First-principles data

We ran r2SCAN + spin-orbit coupling on valence-band holes in InZr<sub>2</sub>C MAX phase in P6<sub>3</sub>/mmc (remark: The undoped crystal's own electrons and holes change the coefficient by 10 μV/K or more up to 10²¹ per cm³ at 300 K, up to 10²¹ at 600 K and up to 10²¹ at 900 K, and the second set's often at heavier doping and lower temperature too. Those values hang on the overlap, and on giving electrons and holes the same relaxation time. r2SCAN can close a real gap. HSE06 gives these bands no gap) and found that its Seebeck coefficient at 900 K and a carrier concentration of 1e+18 cm⁻³ is 12 uV/K, its Seebeck coefficient at 900 K and a carrier concentration of 1e+19 cm⁻³ is 12 uV/K, its Seebeck coefficient at 900 K and a carrier concentration of 1e+20 cm⁻³ is 13 uV/K and its Seebeck coefficient at 900 K and a carrier concentration of 1e+21 cm⁻³ is 15 uV/K.

We ran r2SCAN + spin-orbit coupling on n-type conduction in orthorhombic Au<sub>2</sub>BaP<sub>4</sub> in Fddd (remark: The undoped crystal's own electrons and holes change the coefficient by 10 μV/K or more up to 10¹⁹ per cm³ at 600 K and up to 10²⁰ at 900 K, and the second set's often at heavier doping and lower temperature too. Those values, of which some even have their sign reversed, hang on the gap, and on giving electrons and holes the same relaxation time. r2SCAN usually makes a gap too narrow. HSE06 gives these bands a gap of 0.74 eV) and found that its Seebeck coefficient at 900 K and a carrier concentration of 1e+18 cm⁻³ is 135 uV/K, its Seebeck coefficient at 900 K and a carrier concentration of 1e+19 cm⁻³ is -36 uV/K, its Seebeck coefficient at 900 K and a carrier concentration of 1e+20 cm⁻³ is -290 uV/K and its Seebeck coefficient at 900 K and a carrier concentration of 1e+21 cm⁻³ is -130 uV/K.

We ran HSE06 + spin-orbit coupling on n-type conduction in monoclinic TeO<sub>3</sub> (tellurium(VI) oxide) in C2/m and found that its Seebeck coefficient at 900 K and a carrier concentration of 1e+18 cm⁻³ is -540 uV/K, its Seebeck coefficient at 900 K and a carrier concentration of 1e+19 cm⁻³ is -343 uV/K and its Seebeck coefficient at 900 K and a carrier concentration of 1e+20 cm⁻³ is -161 uV/K.

When n-type conduction in orthorhombic BeY<sub>2</sub>O<sub>4</sub> in Pnma is calculated with HSE06 + spin-orbit coupling, the Seebeck coefficient at 900 K and a carrier concentration of 1e+18 cm⁻³ is -556 uV/K, the Seebeck coefficient at 900 K and a carrier concentration of 1e+19 cm⁻³ is -359 uV/K and the Seebeck coefficient at 900 K and a carrier concentration of 1e+20 cm⁻³ is -174 uV/K.